First-principles data

Calculations on Ti3AsN [P63/mmc] with r2SCAN meta-GGA yield a cell volume V (Z = 2) of 137.4 Å³.
Calculations on NaLa10Ni2Ru8Si8O [Amm2] with r2SCAN meta-GGA yield a cell volume V (60 atoms) of 1327 Å³.
With PBE+D3(BJ), we obtain for monoclinic HfZrSe4 [C2/m] a cell volume V of 290.8 Å³, a number of atoms in the cell of 12 and a volume per atom of 24.24 Å³.
Calculations on monoclinic Ga6PSb4As [C2] with PET-OMat-S (machine-learned potential) yield a cell volume V of 653.7 Å³ and a number of atoms in the cell of 24.
Calculations on trirutile ZnTa2O6 with r2SCAN meta-GGA yield a cell volume V of 207.4 Å³ and a number of atoms in the cell of 18.
With MACE-MPA-0+D3(BJ) (machine-learned potential), we obtain for orthorhombic Ca3LuNP2 [Immm] a cell volume V (14 atoms) of 293.5 Å³.
Calculations on cubic Sc3BBi [Pm-3m] with PET-OMat-S (machine-learned potential) yield a cell volume V (Z = 1) of 103.2 Å³.
Calculations on tetragonal Ba3B14 [P4/mmm] with r²SCAN+rVV10 yield a cell volume V (51 atoms) of 647.2 Å³.
Calculations on α-TeO2 with CHGNet 0.3.0 (machine-learned potential) yield a cell volume V (Z = 4) of 192.1 Å³.
With HSE06 hybrid DFT, we obtain for Ta5Te4 [I4/m] a cell volume V (Z = 2) of 383.9 Å³ and a volume per atom of 21.33 Å³.
Calculations on monoclinic Re2S3Se [Cm] with vdW-DF-cx yield a cell volume V of 216.8 Å³ and a number of formula units Z of 2.
With vdW-DF3-opt2, we obtain for monoclinic Ca3Ga2As4 [C2/c] a cell volume V of 866.7 Å³ and a number of atoms in the cell of 36.
Calculations on Er3AlC [Pm-3m] with r2SCAN meta-GGA yield a cell volume V (5 atoms) of 111.1 Å³ and a volume per atom of 22.21 Å³.
With DFT-LDA, we obtain for half-Heusler LiAlSi a cell volume V (Z = 4) of 198.8 Å³.
Calculations on monoclinic C16H14ClNO [P21] with r²SCAN+rVV10 yield a cell volume V (Z = 2) of 623.7 Å³ and a volume per atom of 9.450 Å³.
Calculations on Y5Ni2As [I4/mcm] with r2SCAN meta-GGA yield a cell volume V (Z = 4) of 737.3 Å³ and a volume per atom of 23.04 Å³.